First-principles data

Formula	Space group	Method	Result
KPu2Br8	P-1	r2SCAN+U	plasma energy 0.19 eV; √⟨v_F²⟩ 0.37 ×10⁵ m/s; product of resistivity and mean free path 571 ×10⁻¹⁶ Ω m²; smallest principal plasma frequency 0.08 eV; ω_p,max 0.28 eV; ρ × λ (best axis) 281 ×10⁻¹⁶ Ω m²
monoclinic Sr3Al2Bi4	C2/c	r2SCAN+rVV10	hull distance 13 meV atom⁻¹; cohesive energy 3.31 eV/atom; density ρ 6.21 g/cm3; E_form (SOC) -0.674 eV/atom
orthorhombic Cu2O(AsO4)	Pnnm	DFT (r2SCAN)	plasma energy 0.98 eV; √⟨v_F²⟩ 1.17 ×10⁵ m/s; product of resistivity and mean free path 63.6 ×10⁻¹⁶ Ω m²; smallest principal plasma frequency 0.74 eV; ω_p,max 1.23 eV; ρ × λ (best axis) 40.4 ×10⁻¹⁶ Ω m²
Ag8InAl7O16	P-3m1	hybrid DFT (HSE06)	volume per atom 11 A^3/atom
tetragonal Pt2AuCu	P4/mmm	DFT (r2SCAN)	unit-cell parameter a 2.786 Å; c 7.677 Å; density ρ 18.13 g/cm3; nearest-neighbor distance averaged over all atoms 2.662 Å
trigonal Mo3CrGa2C2	P3m1	DFT (r2SCAN)	spin wave (SW) bandwidth W_SW 311 meV
hexagonal Hf5Sn3	P6_3/mcm	r2SCAN+D4	E_form -0.5 eV/atom
ZrTi2Se6	P-3m1	rVV10	frequency of the lowest Γ-point optical mode (negative values denote imaginary frequencies) 23.61 cm^-1